Calculated properties

Compound, Symmetry, Method, Remark, Formation energy [eV per atom], experiment
NbP2, C2/m, LAK, doubtful: it includes the strain energy of another functional's geometry, -0.68, -
cotunnite-type CaH2, Pnma, r²SCAN, -, -0.67, formation enthalpy = -186 kJ/mol (orthorhombic)